When (NOF2)(BF4) in P1 is calculated with r2SCAN+rVV10, the unit-cell volume (Z = 1) is 98.82 Å³. We ran PBEsol on YScHf2O7 in C2 and found that its unit-cell volume is 330.8 Å³ and its number of formula units Z is 2. We ran r²SCAN on Ga₂SiO₃ in P1̄ and found that its unit-cell volume is 877.2 Å³ and its number of formula units Z is 10. When scandium monoselenide in P6₃/mmc is calculated with PBEsol, the unit-cell volume is 79.38 Å³ and the number of atoms in the cell is 4. We ran PBEsol on Zr6AgIn in Pm-3 and found that its unit-cell volume is 168.1 Å³, its number of atoms in the cell is 8 and its volume per atom is 21.01 Å³. When LuCd₄O₁₀B₃ in Cm is calculated with B3LYP, the unit-cell volume is 437.8 Å³ and the number of atoms in the cell is 36. When CuNiCa₂ in Amm2 is calculated with HSE06, the unit-cell volume is 184.5 Å³ and the number of formula units Z is 2. When Ni₃Pd₃Co₄ in P3m1 is calculated with r²SCAN, the unit-cell volume (10 atoms) is 121.6 Å³ and the volume per atom is 12.16 Å³. When Cd₃HgSeTe₃ in R3m is calculated with HSE06, the unit-cell volume (hexagonal axes) is 811.2 Å³, the number of atoms in the cell is 24 and the volume per atom is 33.80 Å³. When Si₄OCl₄ in Amm2 is calculated with r2SCAN+D4, the unit-cell volume is 467.8 Å³ and the number of formula units Z is 2. When KNaYCl5 in C2/c is calculated with r2SCAN+rVV10, the unit-cell volume (Z = 4) is 950.1 Å³. When InCs₃Ge₃Cl₁₂ in R3m is calculated with r2SCAN+rVV10, the unit-cell volume (hexagonal axes) is 1803 Å³ and the number of atoms in the cell is 57. We ran PET-OMat-S (machine-learned potential) on InZr₂Ge in P4/mmm and found that its unit-cell volume is 82.61 Å³ and its number of formula units Z is 1. We ran HSE06 on GeF3 in Fm-3m and found that its unit-cell volume is 528.0 Å³ and its number of formula units Z is 8. When delafossite silver indium oxide is calculated with HSE06, the unit-cell volume (hexagonal axes, 12 atoms) is 177.7 Å³ and the volume per atom is 14.81 Å³. We ran r²SCAN on PbGa₄LiAs₃ in P4̄3m and found that its unit-cell volume (9 atoms) is 209.5 Å³.